Simulation summary

compound; symmetry; case; theory; plasma energy in r2SCAN, with any correction for spin-orbit coupling [eV]
Sc2TiRe3 intermetallic; R-3m, no. 166; -; the bands' velocities (r2SCAN, with PBEsol's spin-orbit correction); 4.04
BaTa4O6 (barium tantalum oxide); P4/mmm, no. 123; spin-orbit: if heavy; the bands' velocities (r2SCAN, with PBEsol's spin-orbit correction); 3.01
CaPtGe (calcium platinum germanide); Pnma, no. 62; -; the bands' velocities (r2SCAN, with PBEsol's spin-orbit correction); 3.80
indium monotelluride (InTe); Fm-3m, no. 225; -; the bands' velocities (r2SCAN, with PBEsol's spin-orbit correction); 6.57